r²SCAN gives YSc2CuAl3Ge2 (Amm2) a modulus of the germanium nuclear quadrupole coupling e²Qq/h of 37.5 MHz and a highest pure quadrupole resonance frequency of germanium of 6.20 MHz.